First-principles data

With HSE06+SOC, we obtain for MgSe/InAs0.4375P0.5625 on InP(110) (remark: this method failed a lab check: barrier for electrons) an electron barrier from the first layer into the second of -0.919 eV.
With DFT (r2SCAN), we obtain for Zr3In7 (#12) a unscreened plasma energy of free electrons of 3.68 eV, a least unscreened plasma energy over polarisations of 3.23 eV, a lowest plasmon of 13.12 eV, a sunlight absorbed by an opaque piece of 42 %, a daylight through a 10 nm film of 18 % and a width of hyperbolic range of 0.00 eV.
Calculations on C15H10F3NO2 (P21) with r²SCAN+rVV10 yield an electron mass (at 2° from c) of 3.4 m_e, an electron mass (along b) of 8.9 m_e and an electron mass (at 2° from the normal to the bc plane) of 24 m_e.
Calculations on p-type carriers in Rb2GeSi3O9 (#176) with HSE06+SOC yield a highest power factor over relaxation time (300 K) of 13 ×10¹⁰ W/(m K² s), a highest power factor over relaxation time (600 K) of 23 ×10¹⁰ W/(m K² s) and a highest power factor over relaxation time (900 K) of 27 ×10¹⁰ W/(m K² s).
Calculations on C3H5N5O6 (#2) with r²SCAN+rVV10 shifted to the HSE06 gap yield a refractive index at long wavelengths of 1.80, an electronic permittivity of 3.24, a refractive index at 589 nm of 1.88, a birefringence at long wavelengths of 0.337, a birefringence at 589 nm of 0.459 and a Abbe number of 12.
With DFT (r2SCAN), we obtain for Sc6AlGaN2 (#225) a volume of 16.9 Å³/atom.
When Ga0.25In0.75As (alloy, F-43m) is measured, the thermal conductivity is 0.08 W/(cm K) (polycrystal, 300 K). With DFT (PBEsol), we obtain for In3GaAs4 (#115) a lowest optical phonon at the zone centre (negative if imaginary) of 45.14 cm⁻¹, a mean lattice thermal conductivity at 300 K of 14.55 W/(m K), a lattice thermal conductivity across the c axis at 300 K of 15.10 W/(m K), a lattice thermal conductivity along the c axis at 300 K of 13.46 W/(m K) and a mean lattice thermal conductivity at 300 K with a single isotope of each element of 14.59 W/(m K).
Calculations on the F_{S} defect in Cu2ZnGeSe2S2 (#31) (on the 2a site, fractional coordinates 0, 0.34, 0.11) with hybrid DFT (HSE06) yield a transition level above valence band (+1/-1) of 0.78 eV and a transition level below conduction band (+1/-1) of 0.67 eV.
Experiment gives unstrained HfS2 (P-3m1) a band gap of 1.96 eV (indirect). With GW (G0W0@HSE06), we obtain for 1T-hafnium disulphide (+2% axial strain in the [1-100] direction) a calculated band gap of 2.18 eV.
With DFT (r2SCAN), we obtain for Y4RuAu (#15) a calculated band gap of 0.00 eV.
Calculations on Pd7CuAu4 (#2) with DFT (r2SCAN) yield a volume of 15.6 Å³/atom.
Calculations on the (210) surface of La2SnO5 (Pnma) with DFT (r2SCAN) yield a surface ionization energy of 6.02 eV.
With hybrid DFT (HSE06), we obtain for Al2PAs (#115) (under 4 GPa) a calculated smallest direct gap of 2.081 eV.
With DFT (r2SCAN), we obtain for Ti2Ni9Sb (P4/mmm) a unscreened plasma energy of free electrons of 2.01 eV, a least unscreened plasma energy over polarisations of 1.45 eV, a lowest plasmon of 15.19 eV, a plasmonic quality −ε1/ε2 at 633 nm of 0.06, a sunlight absorbed by an opaque piece of 37 % and a daylight through a 10 nm film of 13 %.
With DFT (r2SCAN), we obtain for Ta5Ru6Zn (#65) a states at the Fermi level of 0.83 per eV per atom.
With DFT (r2SCAN), we obtain for GaAl(BO3)2 (R-3) (at 300 K) a frequency below which heat is carried in 100 nm grains (50%) of 160 cm-1 and a frequency below which heat is carried in 100 nm grains (90%) of 387 cm-1.
With DFT (r2SCAN), we obtain for the (101) face of LiTaNb2N4 (#60) a surface energy of 2.28 J/m2.
Calculations on interstitial H in Li3NbO4 (P2/c) with hybrid DFT (HSE06) (remark: further charges may be stable) yield a transition level above valence band (+1/-1) of 4.64 eV and a transition level below conduction band (+1/-1) of 0.83 eV.
With hybrid DFT (HSE06), we obtain for AgSc(SeO3)2 (Pnma) a calculated band gap of 5.21 eV.
Calculations on NpAsP (#129) with DFT (r2SCAN) yield a mean Bader basin volume (Np) of 19.0 Å³, a mean Bader basin volume (As) of 20.5 Å³ and a mean Bader basin volume (P) of 22.6 Å³.
With r²SCAN+rVV10, we obtain for NaAgCeCl6 (#163) a field gradient's asymmetry (Cl) of 0.30, a quadrupole coupling size (Cl) of 9.87 MHz and a highest NQR line (Cl) of 5.01 MHz.
Calculations on NaIn(AsO4)F (#15) with DFT (r2SCAN) yield an electrons per atom (filled shells, In 5s) of 0.5, a band centre from the valence band top (filled shells, In 5s) of -5.48 eV, an electrons per atom (filled shells, In 5p) of 0.7, a band centre from the valence band top (filled shells, In 5p) of -3.72 eV, an electrons per atom (filled shells, As 4s) of 0.5 and a band centre from the valence band top (filled shells, As 4s) of -7.92 eV.
Calculations on In29Ir3O48 (#148) with hybrid DFT (HSE06) yield a volume of 12.8 Å³/atom.
With DFT (r2SCAN), we obtain for La2Ir4CuSi3 (#115) a volume of 17.6 Å³/atom.